When Sc2AlP3 (P-6m2) is calculated with optB88-vdW, the conventional cell volume is 110.6 Å³, the number of formula units Z is 1 and the volume per atom is 18.43 Å³. We ran SevenNet-l3i5 (machine-learned potential) on Ni₃Sn₂Bi (Cmcm, No. 63) and found that its unit cell volume (Z = 4) is 437.7 Å³. We ran PBEsol on TeSe (P212121) (remark: doubtful: this method may have relaxed the cell to another structure than the given one) and found that its volume of the unit cell (Z = 8) is 455.9 Å³. When CaLaMg₄Cu₄ (P-1, No. 2) is calculated with PET-OMat-S (machine-learned potential), the unit-cell volume (Z = 1) is 216.8 Å³. When wurtzite-derived beryllium silicon nitride is calculated with r2SCAN, the unit cell volume (Z = 4) is 133.3 Å³ and the volume per atom is 8.330 Å³. When Zn₂GeSiAs₄ (I-42m, No. 121) is calculated with r2SCAN, the conventional cell volume is 351.4 Å³, the number of formula units Z is 2 and the volume per atom is 21.97 Å³. We ran revTPSS on half-Heusler NbCoGe and found that its unit cell volume is 178.4 Å³ and its number of formula units Z is 4. When Li₃UO₄ (C2/m, No. 12) is calculated with r2SCAN+U, the cell volume V is 177.0 Å³ and the number of atoms in the cell is 16.